Simulation summary

We ran r²SCAN+rVV10 on Tl2HgBe2F8 (space group R-3m) and found that its E_form is -2.63 eV atom⁻¹.
We ran DFT (r2SCAN) on the Co-Rh compound CoRh2 (space group Pnma) and found that its maximum on-site magnetic moment is 2.20 μB, its μ_0M_s is 1.01 T, its modulus of the electron spin polarization P(EF) is 7 % and its energy of the lowest non-ferromagnetic order relative to the ferromagnetic state is 103 meV per magnetic atom.
We ran DFT-PBEsol on the Pt-Co-Ga compound Pt4Co4Ga (space group I4/mmm) and found that its E_form is -0.17 eV atom⁻¹.
When F-site S in cubic perovskite CaCsF3 (space group Pm-3m) is calculated with r²SCAN with HSE06 band edges (remark: further charges may be stable), the 300 K emission peak width (FWHM) for capture of a VBM hole by the -1 charge state is 0.58 eV.
When MgH2Se2O6 (space group P2_1/c) is calculated with DFT (r2SCAN), the hole Fröhlich polaron binding energy is 501 meV and the large-polaron binding energy for electrons is 243 meV.
When HfNI (space group R-3m) is calculated with r²SCAN+rVV10, the root mean square atomic displacement (Hf, ∥ c, 298 K) is 0.073 Å, the u_rms,⊥c(Hf, 298 K) is 0.063 Å, the root mean square atomic displacement (N, ∥ c, 298 K) is 0.078 Å, the u_rms,⊥c(N, 298 K) is 0.074 Å, the root mean square atomic displacement (I, ∥ c, 298 K) is 0.089 Å and the u_rms,⊥c(I, 298 K) is 0.083 Å.
When barium neodymium copper oxide (BaNd2CuO5) (space group P4/mbm) is calculated with hybrid DFT (HSE06) (remark: 4f levels left out), the calculated direct band gap is 3.86 eV.
We ran r²SCAN+rVV10 on C12H8Cu2N4S3 (space group P2/c) and found that its conduction-band effective mass is 5.90 mₑ.
Experimentally, PtSi (Pnma) has a band gap of 0 eV (B31, a metal, no gap). We ran HISS on orthorhombic PtSi (space group Pnma) and found that its calculated E_gap is 0.00 eV.
When 2H-WSe2 is calculated with DFT-PBE (remark: the highest polar mode's), the Γ-point TO mode frequency is 298 cm^-1.
When Ba2CO3F2 (space group Pbcn) is calculated with r²SCAN shifted to the HSE06 gap, the direct absorption edge (α = 1 μm⁻¹) is 7.13 eV, the calculated E_onset − Eg is 0.28 eV, the direct absorption edge (α = 10 μm⁻¹) is 8.28 eV, the α_dir(589 nm) is 0.00 per μm and the ideal solar cell efficiency for a 0.5 μm thick absorber with direct absorption only is 0.0 %.
When CsCl-type MgYb is calculated with DFT (r2SCAN), the plasma energy ħω_p is 4.41 eV, the Fermi-surface rms average of vF is 4.26 ×10⁵ m/s and the ρ0λ product is 12.5 ×10⁻¹⁶ Ω m².
When strontium technetium fluoride (SrTcF6) (space group R-3m) is calculated with DFT (r2SCAN), the electron effective mass mn* (density of states) is 8.4 mₑ, the electron effective density of states (Nc) at 300 K is 6.2e+20 cm⁻³, the spacing of the two lowest conduction bands in the spin channel of the CBM is 0.01 eV, the opposite-spin CB edge relative to the overall CB minimum is 1.43 eV, the valence-band hole effective mass is 15 mₑ and the density of states effective mass of holes is 14 mₑ.
We ran DFT (r2SCAN) on Zr3GaN (space group Cmcm) (+1% uniaxial strain along [001]) and found that its volume per atom is 17.2 Å³ per atom.
We ran DFT (r2SCAN) on the (20-1) facet of nickel vanadium sulfide (NiV2S4) (space group C2/m) (S termination above VS) and found that its work function Φ is 5.25 eV.
We ran hybrid DFT (HSE06) on indium tin antimonide (InSnSb2) (space group Cmmm) (on the lattice of AuSnSb2) and found that its mean density of states in a window of roughly ±0.2 eV centred on EF is 0.431 states/eV per atom.
When the H vacancy in SrO2H2 (space group Pnma) (site 4c at 0.41 0.25 0.19) is calculated with hybrid DFT (HSE06), the ε(0/+) − Ev is 1.90 eV, the Ec − ε(0/+) is 4.02 eV, the ε(-/0) − Ev is 2.45 eV and the Ec − ε(-/0) is 3.47 eV.
We ran DFT (r2SCAN) on lanthanum ruthenium aluminum germanide (La3RuAl3Ge2) (space group P-62m) and found that its imaginary part of the interband dielectric function at 0.5 eV is 20, its imaginary part of the interband dielectric function at 0.75 eV is 16, its imaginary part of the interband dielectric function at 1 eV is 16, its imaginary part of the interband dielectric function at 1.25 eV is 16, its imaginary part of the interband dielectric function at 1.5 eV is 19 and its imaginary part of the interband dielectric function at 2 eV is 20.
We ran r²SCAN+rVV10 on lanthanum silver selenide (La6AgSe5) (space group C2/m) and found that its mean net atomic charge of Ag from Bader analysis is -1.61 e, its mean net atomic charge of La from Bader analysis is 1.53 e and its mean net atomic charge of Se from Bader analysis is -1.51 e.
We ran DFT-PBEsol on the (11-20) facet of Y3AsS2 (space group P-3m1) (7.9 Å film) and found that its work function Φ is 3.15 eV.
When CdPb4STe4 (space group R-3m) is calculated with SG4, the volume per atom is 30.1 Å³ per atom.
When Mo2Fe2KO10H3 (space group C2/m) is calculated with r²SCAN+U, the dE_g/dP is -36.4 meV/GPa, the calculated derivative of the band gap with respect to ln V is 1.83 eV, the calculated volume deformation potential of the minimum direct band gap is 1.68 eV, the normalized volume derivative of the magnetic moment, (V/M)(dM/dV) is 0.04 and the K is 50.3 GPa.
We ran r²SCAN+rVV10 on R-3c LaCuO3(11-20) on C2/c PrNbO4(010) (remark: this method failed a lab check: work of separation) and found that its work of separation W_sep is 1.41 J/m2.
We ran DFT-PBEsol on the Ba-Sr-Ca-Ag compound BaSrCa2Ag2 (space group Amm2) (1 + 1 superlattice) and found that its E_form is -0.14 eV atom⁻¹.
We ran DFT (r2SCAN) on LaRh2Zn3 (space group P6/mmm) (+2% uniaxial strain along [1-100], other dimensions held) and found that its lowest zone-center optical phonon frequency (negative if imaginary) is 83.71 cm^-1.
When a film of GdSi on β-Ga2O3(100) is calculated with r²SCAN with HSE06 band edges (remark: this method failed its lab check; 4f levels left out), the φBn is 0.01 eV and the φBp is 4.18 eV.
When the Hf-V-Al compound HfVAl2 (space group P4/mmm) is calculated with DFT (r2SCAN), the σ_abs/V for a small spherical nanoparticle in water at λ = 400–700 nm is 15 μm²/μm³ and the σ_abs/V for a small spherical nanoparticle in water at λ = 700–1350 nm is 4.8 μm²/μm³.
We ran r²SCAN+SOC on Al2Ti2CN (space group Imm2) and found that its E_form is -0.65 eV atom⁻¹.
We ran r²SCAN+rVV10 with HSE06 band edges on a cubic CuBr(110)/orthorhombic LaRhO3(100) junction, coincidence cell 2 and found that its valence-band offset (CuBr minus LaRhO3) is -1.15 eV and its conduction-band offset (CuBr minus LaRhO3) is -1.11 eV.
When p-type carriers in MoW2Te4Se2 (space group P3m1) is calculated with r²SCAN with spin–orbit coupling (remark: The undoped crystal's own electrons and holes change the coefficient by 10 μV/K or more up to 10¹⁸ per cm³ at 300 K, up to 10¹⁹ at 600 K and up to 10²⁰ at 900 K, and the second set's often at heavier doping and lower temperature too. Those values, of which some even have their sign reversed, hang on the gap, and on giving electrons and holes the same relaxation time. r2SCAN usually makes a gap too narrow. HSE06 gives these bands a gap of 0.38 eV), the Seebeck coefficient at 600 K and a carrier concentration of 1e+18 cm⁻³ is -67 μV/K, the Seebeck coefficient at 600 K and a carrier concentration of 1e+19 cm⁻³ is 100 μV/K, the Seebeck coefficient at 600 K and a carrier concentration of 1e+20 cm⁻³ is 106 μV/K and the Seebeck coefficient at 600 K and a carrier concentration of 1e+21 cm⁻³ is 72 μV/K.
When In on Ag's site in Ag2In2Se3S (space group C2) is calculated with r²SCAN+rVV10 with HSE06 band edges (remark: further charges may be stable), the ε(+/2+) − Ev is 1.11 eV, the Ec − ε(+/2+) is 0.05 eV, the ε(0/+) − Ev is 1.15 eV and the Ec − ε(0/+) is 0.01 eV.
When FeCoRh (space group I4mm) is calculated with DFT (r2SCAN), the magnetization M is 1.98 μ_B/atom.